DFT results

[r²SCAN] K2BaNpF8 [I-4m2, tetragonal]: net moment per formula unit = 3.0 μB
[r²SCAN+rVV10] Rb2Nb2P2S11 [P2_1/m, monoclinic]: net moment per formula unit = 0.00 μB
[GGA-PBEsol] L10 NiPt: total magnetic moment per formula unit = 0.95 μB
[r²SCAN] LiFe6Ge6 [P6/mmm, hexagonal]: total spin moment = 0.00 μB per formula unit
[GGA-PBE] MnFeCo6 [Fm-3m, cubic] (remark: another spin order may be lower): magnetic moment = 13.91 μB/formula unit
[GGA-PBEsol] BaMn2As2 [I4/mmm, tetragonal]: magnetic moment = 0.00 μB per formula unit
[r²SCAN] Cs2Tl2Al3F13 [P4mm, tetragonal]: net magnetisation = 0.00 μB per formula unit
[r²SCAN] CrNbO4 [I-4m2]: magnetic moment per formula unit = 3.0 μB
[GGA-PBE] Li5Ga [P-3m1, trigonal]: magnetic moment = 0.00 μB/formula unit
[r²SCAN+rVV10] CsZnAuS2 [Cmme, orthorhombic]: total magnetic moment = 0.00 μB per formula unit
[LDA] CuCrSnSe4 [Imma, orthorhombic] (remark: other calculations of this phase find no net moment): total magnetic moment = 2.96 μB per formula unit
[r²SCAN] VPt5 [Cmmm, orthorhombic] (remark: other calculations of this phase find no net moment): magnetic moment = 1.28 μB/formula unit
[r²SCAN] KPdGe [P4/nmm, tetragonal]: magnetic moment = 0.00 μB per formula unit
[r²SCAN] Ga2RuO6 [Pmc21]: net magnetisation per formula unit = 0.00 μB
[GGA-PBE] Rh2Pd2PtIn6 [P4/mmm, tetragonal]: magnetic moment = 0.00 μB/formula unit
[r²SCAN] ZrMnFeP2 [I-4m2, tetragonal]: total spin moment = 0.00 μB/formula unit
[r²SCAN] MoB2 [P-6m2]: net moment = 0.00 μB/formula unit
[r²SCAN] Fe4BP [P4/mcc]: magnetic moment per formula unit = 9.60 μB
[GGA-PBE] CaNiAs [I4_1md, tetragonal]: total spin moment = 0.00 μB per formula unit
[WC] V3Ag [Pm-3n] (remark: another spin order may be lower): total magnetic moment = 0.96 μB/formula unit
[r²SCAN] Cu3AuAl4O8 [R-3m, rhombohedral]: total magnetic moment per formula unit = 0.00 μB
[rSCAN] TiFeSb [F-43m, cubic] (remark: doubtful): total magnetic moment = 0.98 μB/formula unit
[r²SCAN+rVV10] Zn2GeSiAs4 [P222_1, orthorhombic]: magnetic moment = 0.00 μB per formula unit
[HSE] Ba3Y4O9 [R3, rhombohedral]: net magnetisation = 0.00 μB per formula unit
[SOGGA11] Fe6ZnSi [P4/mmm, tetragonal] (remark: another spin order may be lower): magnetic moment = 11.84 μB per formula unit
[r²SCAN] Sr6NiPd [P-31c, trigonal]: net magnetic moment = 0.14 μB per formula unit
[r²SCAN] Cs3K3Pd2PtC6 [C2, monoclinic]: total magnetic moment = 0.00 μB per formula unit
[r²SCAN+U] BiMnO(AsO4) [P-1, triclinic]: net magnetisation per formula unit = 0.00 μB
[GGA-PBEsol] CoPt2 [I4/mmm, tetragonal]: total spin moment per formula unit = 2.62 μB
[HSE] Y2WO6 [P2/c, monoclinic]: net magnetisation per formula unit = 0.00 μB
[PW91] Fe2Co3Pt3 [P4mm] (remark: another spin order may be lower): total spin moment = 11.50 μB/formula unit
[r²SCAN] Rh3Ir [Pm-3m]: net magnetisation per formula unit = 0.00 μB